At the HSE06 + spin-orbit coupling level, holes in the valence band of Y₃MgAlS₇ (P6₃) shows a peak relaxation-time-normalized power factor at room temperature of 6.6 ×10¹⁰ W/(m K² s), a peak relaxation-time-normalized power factor at 600 K of 15 ×10¹⁰ W/(m K² s) and a peak relaxation-time-normalized power factor at 900 K of 21 ×10¹⁰ W/(m K² s).
At the r²SCAN+rVV10 level, CuAgBi (I4/mmm) shows a cell volume per atom of 20 Å3/atom.
According to PET-OMAD-S+D3(BJ) (machine-learned potential), Ca₂SCl₂ (P3̄m1) (remark: without LO-TO splitting) has an ω_max(Γ) of 296 cm-1.
According to r2SCAN, La₂CuAu₃Pb₄ (P4̄m2) has a cell volume per atom of 26 Å3/atom.
At the r²SCAN + spin-orbit coupling level, ZrBr (zirconium(I) bromide) (R3̄m) (remark: The undoped crystal's own electrons and holes change the coefficient by 10 μV/K or more up to 10²⁰ per cm³ at 300 K, up to 10²⁰ at 600 K and up to 10²⁰ at 900 K, and the second set's often at heavier doping and lower temperature too. Those values, of which some even have their sign reversed, hang on the gap, and on giving electrons and holes the same relaxation time. r2SCAN usually makes a gap too narrow. HSE06 gives these bands a gap of 0.13 eV) shows a ratio of electrical conductivity to relaxation time at room temperature without doping of 4.3 ×10¹⁸ per Ω m s, a ratio of electrical conductivity to relaxation time at 600 K without doping of 9.8 ×10¹⁸ per Ω m s and a ratio of electrical conductivity to relaxation time at 900 K without doping of 15 ×10¹⁸ per Ω m s.
According to r2SCAN, NiIrSi₂ (Pmc2₁) has an elastic constant C11 of 213 GPa, an elastic constant C12 of 177 GPa, an elastic constant C13 of 174 GPa, an elastic constant C22 of 321 GPa, an elastic constant C23 of 107 GPa and an elastic constant C33 of 396 GPa.
At the r²SCAN+rVV10 level, CuTe3 (R-3m) shows a volume-normalised absorption cross-section of a small spherical particle in water over 400–700 nm of 7.3 μm²/μm³ and a volume-normalised absorption cross-section of a small spherical particle in water over 700–1350 nm of 1.5 μm²/μm³.
According to r²SCAN+rVV10 with HSE06 band edges, NbN(100) (Fm3̄m) deposited on Rb₂TeCl₆(100) (Fm3̄m) (remark: this method failed a lab check: a barrier's change between two metals on one substrate) has a ΦBn of 0.930 eV and a ΦBp of 2.15 eV.
According to HSE06, Sn3Cu2In (P-6m2) (remark: doubtful: it includes the strain energy of another functional's geometry) has a ΔHf of 0.2 eV/atom.
According to r2SCAN, a (111)-oriented cubic nickel diphosphide surface (Pa3̄) (no spin) has a work function φ of 5.1 eV.
At the r²SCAN+rVV10 with HSE06 band edges level, Ir(110) (Fm3̄m) deposited on GdAlO₃(001) (Pnma) (remark: this method failed a lab check: a barrier's change between two metals on one substrate; 4f levels left out) shows a ΦBn of 4.30 eV and a ΦBp of 2.54 eV.
At the HSE06 + spin-orbit coupling level, electron carriers in BaCl₂·2H₂O (P2₁/c) shows a Seebeck coefficient S at T = 600 K and doping concentration 1e+18 cm⁻³ of -467 μV/K, a Seebeck coefficient S at T = 600 K and doping concentration 1e+19 cm⁻³ of -272 μV/K and a Seebeck coefficient S at T = 600 K and doping concentration 1e+20 cm⁻³ of -105 μV/K.
According to r2SCAN, Ti₄Sn₂CN (P3̄m1) has a mean imaginary dielectric constant ε₂ due to interband transitions at wavelengths of 800 to 2500 nm of 29.
According to r2SCAN, NaBC₄O₈ (sodium bis(oxalate)borate) (Cmcm) has a theoretical band-gap energy of 4.0 eV.
At the r²SCAN+rVV10 with HSE06 band edges level, Nd on Zn's site in MgZnSe2 (R3m) (in the growth that favours it most) shows a formation energy for EF in the middle of the band gap of 1.07 eV.
At the r²SCAN+rVV10 level, 119Sn Mössbauer spectroscopy of NaSn₂IBr₄ (C2/m) shows a Sn isomer shift δ (vs. CaSnO₃ or SnO₂) of 4.10 mm/s, an electric quadrupole splitting at the tin nucleus of -0.59 mm/s, an EFG tensor eigenvalue Vzz for Sn of 7.01 ×10²¹ V/m² and an EFG asymmetry parameter η at the Sn site of 0.36.